r²SCAN predicts that a neutral Hg monovacancy (V_Hg) (site 3 of 4) in Mg2Hg4Se3Te3 (P1, triclinic) (36-atom host supercell) has a mean radial displacement of the defect's first coordination shell (positive outward) of -0.201 Å and a max. displacement of host atoms of 0.378 Å.
r²SCAN predicts that a neutral Cu-on-Ga antisite (Cu_Ga) in CuCd2GaS4 (Cm, monoclinic) (32-atom host supercell) has a mean radial displacement of the defect's first coordination shell (positive outward) of 0.001 Å and a max. displacement of host atoms of 0.103 Å.
r²SCAN predicts that a neutral Mo-on-Co antisite (Mo_Co) (site 2 of 2) in Mo2Ru3Co3 (Amm2, orthorhombic) (32-atom host supercell) has a mean radial displacement of the defect's first coordination shell (positive outward) of 0.045 Å and a max. displacement of host atoms of 0.062 Å.
r²SCAN predicts that a neutral Mg monovacancy (V_Mg) (11-fold site) in BaMg6Ag4 (P-6m2, hexagonal) (33-atom host supercell) has a mean radial displacement of the defect's first coordination shell (positive outward) of -0.004 Å and a max. displacement of host atoms of 0.117 Å.
r²SCAN gives a neutral Co monovacancy (V_Co) (site 1 of 4) in Ti3NbCo8 (Cm, monoclinic) (36-atom host supercell) (remark: doubtful: the result may have an error that comes from the set-up or the analysis) a mean radial displacement of the defect's first coordination shell (positive outward) of -0.130 Å.
PBEsol gives a neutral Te-on-S antisite (Te_S) (site 1 of 2) in Ge7S2Se4Te (Cm, monoclinic) (42-atom host supercell) a mean radial displacement of the defect's first coordination shell (positive outward) of 0.152 Å and a max. displacement of host atoms of 0.225 Å.
r²SCAN gives a neutral Zr vacancy (site 1 of 2) in Hf3Zr4N7 (R3) (28-atom cell) a mean radial displacement of the defect's first coordination shell (positive outward) of 0.077 Å and a max. displacement of host atoms of 0.133 Å.
r²SCAN gives a neutral Ga monovacancy (V_Ga) in CaNi2Ga2 (I4/mmm, tetragonal) (25-atom host supercell) a mean radial displacement of the defect's first coordination shell (positive outward) of 0.034 Å and a max. displacement of host atoms of 0.091 Å.
r²SCAN predicts that a neutral Te-on-Pt antisite (Te_Pt) in Pt3SeTe5 (P31m, trigonal) (27-atom host supercell) has a mean radial displacement of the defect's first coordination shell (positive outward) of 0.246 Å and a max. displacement of host atoms of 0.342 Å.
HSE06 predicts that a neutral Te monovacancy (V_Te) (site 1 of 6) in Cd4Hg3SeTe6 (P1, triclinic) (28-atom host supercell) has a mean radial displacement of the defect's first coordination shell (positive outward) of -0.171 Å and a max. displacement of host atoms of 2.115 Å.
r²SCAN predicts that a neutral Ga monovacancy (V_Ga) (3-fold site) in LaPdGa5 (P4/mmm, tetragonal) (28-atom host supercell) has a mean radial displacement of the defect's first coordination shell (positive outward) of -0.041 Å and a max. displacement of host atoms of 0.263 Å.
r²SCAN predicts that a neutral Ta-on-Ti antisite (Ta_Ti) (next to 6 Ta, 4 Ti and 4 W) in Ti5Ta5W2 (C2/m, monoclinic) (36-atom host supercell) has a mean radial displacement of the defect's first coordination shell (positive outward) of 0.005 Å and a max. displacement of host atoms of 0.032 Å.
r²SCAN predicts that a neutral Sb-on-In antisite (site 1 of 3) in In3AlSb4 (P3m1) (32-atom cell) has a mean radial displacement of the defect's first coordination shell (positive outward) of 0.125 Å and a max. displacement of host atoms of 0.135 Å.
r²SCAN predicts that a neutral Pt monovacancy (V_Pt) (4-fold site) in Ca2RhPt3Sn4 (P-4m2, tetragonal) (30-atom host supercell) has a mean radial displacement of the defect's first coordination shell (positive outward) of -0.267 Å and a max. displacement of host atoms of 0.273 Å.
r2SCAN+rVV10 predicts that a neutral Ti-on-Te antisite (Ti_Te) (next to 1 Mo and 2 W) in W2TiMoTe8 (Pmm2, orthorhombic) (24-atom host supercell) has a mean radial displacement of the defect's first coordination shell (positive outward) of -0.056 Å and a max. displacement of host atoms of 0.104 Å.
r²SCAN gives a neutral As-on-In antisite (As_In) (site 3 of 4) in ordered InP0.875As0.125 (Pmmm, orthorhombic) (32-atom host supercell) a mean radial displacement of the defect's first coordination shell (positive outward) of -0.093 Å and a max. displacement of host atoms of 0.177 Å.
r²SCAN predicts that a neutral In-on-Sb antisite (site 2 of 4) in In5AsSb4 (Cm) (30-atom cell) has a mean radial displacement of the defect's first coordination shell (positive outward) of -0.036 Å and a max. displacement of host atoms of 0.080 Å.
r²SCAN gives a neutral Zn-on-Ga antisite (Zn_Ga) in TiRh4Zn2Ga (P4/mmm, tetragonal) (32-atom host supercell) a mean radial displacement of the defect's first coordination shell (positive outward) of 0.020 Å and a max. displacement of host atoms of 0.025 Å.
r²SCAN predicts that a neutral Pt-on-Co antisite (Pt_Co) in NbCo4Pt (F-43m, cubic) (24-atom host supercell) has a mean radial displacement of the defect's first coordination shell (positive outward) of 0.079 Å and a max. displacement of host atoms of 0.090 Å.
r²SCAN predicts that a neutral Pd monovacancy (V_Pd) (next to 4 Au, 4 Pd and 4 Sn) in Pd2AuSn (P4/mmm, tetragonal) (32-atom host supercell) has a mean radial displacement of the defect's first coordination shell (positive outward) of -0.036 Å and a max. displacement of host atoms of 0.069 Å.
r²SCAN gives a neutral Ru-on-Rh antisite in RuRh4 (C2/m) (30-atom cell) a mean radial displacement of the defect's first coordination shell (positive outward) of -0.014 Å and a max. displacement of host atoms of 0.025 Å.
r²SCAN gives a neutral Hg monovacancy (V_Hg) in ordered Hg0.2Zn0.8S (I-4, tetragonal) (40-atom host supercell) a mean radial displacement of the defect's first coordination shell (positive outward) of -0.140 Å and a max. displacement of host atoms of 0.140 Å.
r²SCAN gives a neutral Au-on-Mg antisite (Au_Mg) in Mg2RhAu4 (I4/mmm, tetragonal) (28-atom host supercell) a mean radial displacement of the defect's first coordination shell (positive outward) of 0.025 Å and a max. displacement of host atoms of 0.031 Å.